Within r2SCAN meta-GGA, In5Ir2Sc4 (P2/m, monoclinic) is found to have an elastic stiffness constant C44 of 48.8 GPa, an elastic stiffness constant C55 of 35.0 GPa, an elastic stiffness constant C66 of 47.5 GPa, an elastic stiffness constant C15 of -16.8 GPa, an elastic stiffness constant C25 of 5.7 GPa and an elastic stiffness constant C35 of 2.7 GPa.

Er2Fe12P7 (Pm, monoclinic) was studied in r2SCAN meta-GGA, where its elastic stiffness constant C11 equals 208 GPa, its elastic stiffness constant C12 equals 87.7 GPa, its elastic stiffness constant C13 equals 62.1 GPa, its elastic stiffness constant C22 equals 197 GPa, its elastic stiffness constant C23 equals 79.5 GPa and its elastic stiffness constant C33 equals 236 GPa.